| compound | theory | W_sep [J/m^2] | Wad (capped at 2γ_metal) [J/m^2] | wetting angle [degrees] | interfacial distance [Å] |
|---|---|---|---|---|---|
| Ag(111) on B-terminated aluminium diboride-type ZrB₂(0001) | r2SCAN+rVV10 | 2.98 | 2.48 | 0 | 2.15 |